With r2SCAN meta-GGA, we obtain for SrBe2N2 [I4/mcm] a total magnetic moment of 0.00 μB per formula unit.